Simulation summary

Task: estimate the r2SCAN result for CN$_{2}$NbV$_{2}$ (space group Amm2).
Answer: unit cell volume (Z = 2) 114.4 Å³ and volume per atom 9.535 Å³

Task: estimate the r2SCAN result for AlSc$_{5}$ (space group Cm).
Answer: unit cell volume (Z = 2) 277.1 Å³ and volume per atom 23.09 Å³

Q: What does r2SCAN+rVV10 give for Tb3Cu4Sn4 (space group Immm)?
A: The unit cell volume (22 atoms) is 446.4 Å³.

Q: What does PET-OMat-S (machine-learned potential) give for Ag$_{2}$HfLiNaS$_{4}$ (space group P-42m)?
A: The conventional cell volume is 226.8 Å³, the number of atoms in the cell is 9 and the volume per atom is 25.20 Å³.

Q: What does PBE give for Pt$_{3}$V (space group Pm-3m)?
A: The volume of the conventional unit cell is 60.20 Å³ and the number of atoms in the cell is 4.

Q: What does PBEsol give for Al$_{2}$BGa$_{2}$P$_{5}$ (space group R3m)?
A: The unit cell volume (hexagonal axes) is 556.3 Å³ and the number of atoms in the cell is 30.

Task: estimate the r2SCAN result for Ag$_{6}$La$_{2}$Sr (space group P6/mmm).
Answer: cell volume (9 atoms) 228.2 Å³

Task: estimate the PBE result for AgPtTi$_{2}$ (space group P4/mmm).
Answer: volume of the unit cell 65.47 Å³, number of atoms in the cell 4 and volume per atom 16.37 Å³